Calculated properties

rVV10 run on tungsten disulfide (R-3m, no. 166) finished: unit cell volume (hexagonal axes) = 166.9 Å³, number of formula units Z = 3, volume per atom = 18.54 Å³
DFT-LDA run on AlGaSe3 (Cc, no. 9) finished: unit cell volume = 473.1 Å³, number of atoms in the cell = 20, volume per atom = 23.66 Å³
r²SCAN+U run on iron antimonate (Pnc2, no. 30) finished: unit cell volume (12 atoms) = 130.9 Å³
r2SCAN meta-GGA run on Sr3Cu3P4O16 (C2/c, no. 15) finished: unit cell volume (104 atoms) = 1374 Å³, volume per atom = 13.21 Å³
r2SCAN meta-GGA run on LaRbSe2 (R-3m, no. 166) finished: unit cell volume (hexagonal axes, 12 atoms) = 411.8 Å³
DFT (PBEsol) run on NbZrN2 (Imma, no. 74) finished: unit cell volume = 356.0 Å³, number of formula units Z = 8
PET-MAD-S 1.6 (machine-learned potential) run on Cu2Ag2Li (Cmcm, no. 63) finished: unit cell volume (20 atoms) = 285.5 Å³, volume per atom = 14.28 Å³
HSE06 hybrid DFT run on In3GaAs4 (Pmn21, no. 31) finished: unit cell volume = 431.9 Å³, number of formula units Z = 2
PET-MAD-S 1.6 (machine-learned potential) run on CdZn3F8 (Pm-3m, no. 221) finished: unit cell volume = 132.3 Å³, number of formula units Z = 1
DFT (PBEsol) run on ZnMnPbF6 (P312, no. 149) finished: unit cell volume (9 atoms) = 133.9 Å³, volume per atom = 14.87 Å³
DFT (PBE) run on TaLaSe4 (Cmc21, no. 36) finished: unit cell volume (24 atoms) = 642.8 Å³
HSE06 hybrid DFT run on Zn4Se3S (R3m) finished: unit cell volume (hexagonal axes) = 536.2 Å³, number of formula units Z = 3
r2SCAN meta-GGA run on SrYB2O6 (C2/c, no. 15) finished: unit cell volume = 505.6 Å³, number of atoms in the cell = 40
HSE06+D3 run on monoclinic bismuth manganite (C2/c, no. 15) finished: unit cell volume = 482.4 Å³, number of atoms in the cell = 40
DFT-LDA run on AuCo3Ca2 (R-3m, no. 166) finished: unit cell volume (hexagonal axes) = 278.0 Å³, number of atoms in the cell = 18
DFT (PBE) run on HfPbNSb (P3m1, no. 156) finished: unit cell volume (Z = 1) = 95.59 Å³, volume per atom = 23.90 Å³
r²SCAN+rVV10 run on PdSrS2 (I41/amd, no. 141) finished: unit cell volume (32 atoms) = 671.0 Å³
r²SCAN+rVV10 run on Bi2AsTe (R-3m, no. 166) finished: unit cell volume (hexagonal axes) = 354.0 Å³, number of formula units Z = 3
r2SCAN meta-GGA run on W4NbTa (P-1, no. 2) finished: unit cell volume = 198.0 Å³, number of formula units Z = 2, volume per atom = 16.50 Å³
revPBE run on zincblende beryllium selenide finished: unit cell volume (8 atoms) = 139.6 Å³, volume per atom = 17.45 Å³
r2SCAN meta-GGA run on Ni3IrRu5 (P31m, no. 157) finished: unit cell volume = 115.1 Å³, number of atoms in the cell = 9
MACE-MPA-0 (machine-learned potential) run on IrCo3TaNb (R3m, no. 160) finished: unit cell volume (hexagonal axes) = 244.0 Å³, number of atoms in the cell = 18
r2SCAN meta-GGA run on Rh3LaSi7 (R-3c, no. 167) finished: unit cell volume (hexagonal axes, 66 atoms) = 1032 Å³
optB88-vdW run on silicon disulfide (P42/mnm, no. 136) finished: unit cell volume = 108.5 Å³, number of formula units Z = 2
DFT-LDA run on CdBeSe2 (C2, no. 5) finished: unit cell volume (8 atoms) = 170.3 Å³
SevenNet-0 (machine-learned potential) run on ZrTiSiGe (Pm) finished: unit cell volume = 136.0 Å³, number of formula units Z = 2, volume per atom = 17.00 Å³
r²SCAN+D3(BJ)-ATM run on MoW3 (Cmmm, no. 65) finished: unit cell volume = 252.0 Å³, number of atoms in the cell = 16
r²SCAN+rVV10 run on HgLiNaSiS4 (I-4, no. 82) finished: unit cell volume = 348.3 Å³, number of formula units Z = 2, volume per atom = 21.77 Å³
SevenNet-0 (machine-learned potential) run on Nb2ZrBa3O9 (Cmmm, no. 65) finished: unit cell volume = 440.7 Å³, number of atoms in the cell = 30, volume per atom = 14.69 Å³
r²SCAN+U run on V5Na3O12 (P-1, no. 2) finished: unit cell volume (Z = 4) = 940.8 Å³, volume per atom = 11.76 Å³
DFT (PBEsol) run on AlNb (I41/amd, no. 141) finished: unit cell volume (8 atoms) = 132.1 Å³, volume per atom = 16.51 Å³
r2SCAN meta-GGA run on YMg3 (Pm-3m, no. 221) finished: unit cell volume (Z = 1) = 101.2 Å³, volume per atom = 25.30 Å³